ZrFe₃Ge₂ (0001) (space group P6₃/mmc) by r2SCAN meta-GGA -> γ_surf 1.82 J/m2
Ni₂Fe₃GaO₈ (space group R3m) by r²SCAN+U -> E_f -1.61 eV atom⁻¹
Mg₈Pd₂In₃ (space group Cmmm) by r2SCAN meta-GGA -> E_f -0.27 eV atom⁻¹
Na₂LiRhCl₆ (space group R3) by r2SCAN meta-GGA -> volume 23.6 Å³/atom
Ba₂Ge₂Te₅ (space group Pna2₁), substitutional Sb impurity at the Te site, lattice site 4a (0.06 0.68 0.95), growth environment most favourable for its incorporation by r²SCAN+rVV10 with HSE06 band edges -> defect formation energy ΔHD,q (q = +1, EF = EV) 1.27 eV, defect formation energy ΔHD,q (q = 0, EF = EV) 0.88 eV, defect formation energy ΔHD,q (q = -1, EF = EV) 1.45 eV
LiCd2CrF8 (space group Cmmm) by r²SCAN+U -> fully spin-polarised energy range at the top of the valence band 1.58 eV, energy separation between the spin-up and spin-down conduction band minima 0.23 eV
Na2Cr2SbS6 (space group C2/m) by r²SCAN shifted to the HSE06 gap -> static index of refraction (electronic only) 2.72, electronic contribution to the dielectric constant 7.41, index of refraction at 589 nm 3.16, birefringence Δn at long wavelengths 0.474, Δn(589 nm) 0.834, photon energy at which the direct absorption coefficient reaches 1 μm⁻¹ 2.31 eV
La₆SbAs₃Te₂ (space group C2/m) by r²SCAN+rVV10 -> density of states at the Fermi energy including spin-orbit interaction 0.37 per eV per atom
Ag₂WS₄ (silver tungsten sulfide) (space group P-42m) by r²SCAN+rVV10 and r²SCAN -> frequency of the most intense IR-active phonon 421 cm-1, IIR of the strongest band 396 km/mol, total IR intensity 554 km/mol, highest infrared-active longitudinal optical mode frequency 433 cm-1
AlN (space group F-43m) by r2SCAN meta-GGA -> a 4.367 Å, density 3.269 g cm⁻³, mean nearest-neighbour (NN) spacing 1.891 Å, distance from aluminum to the closest atom in its first coordination shell 1.891 Å, maximum distance from Al to its first-shell neighbors 1.891 Å [expt.: a = 4.38 Å (zincblende, 298 K); AlN (point group 6mm, P63mc): density = 3.26 g/cm³]
MgZrRh₂ (space group P4/mmm) by r2SCAN meta-GGA -> ⟨V_Bader⟩(Mg) 5.5 Å3, ⟨V_Bader⟩(Zr) 12.7 Å3, ⟨V_Bader⟩(Rh) 23.6 Å3
P63/mmc Mg(10-10) on Fm-3m MgO(100) by r²SCAN+rVV10 with HSE06 band edges (remark: this method failed a lab check: a barrier's change between two metals on one substrate) -> n-type Schottky barrier height 2.45 eV, p-type Schottky barrier height 4.24 eV
Ti4AlC3 (space group P63/mmc), (10-11) surface, ending in Al over Ti, Ti, C, TiC, Al, C, Ti, Ti, Ti (out of TiC), Ti, C, C, C and TiC by r2SCAN meta-GGA -> vacuum work function 3.96 eV
AgAu₄Al (space group Cmmm) by r2SCAN meta-GGA -> lightness (L*) 89, a* value -1, b* coordinate in CIELAB colour space 13, colour coordinate C* (CIELAB) 13
Cs₈BiTa₇Si₈S₄₀ (space group P1) by HSEsol -> calculated energy gap including spin-orbit interaction 0.90 eV, density 4.03 g cm⁻³, signed distance to the hull of all other phases (positive above) 41 meV/atom
Sn₂GeO₆ (space group P4₂/mnm) by r2SCAN meta-GGA -> volume 11.1 Å³/atom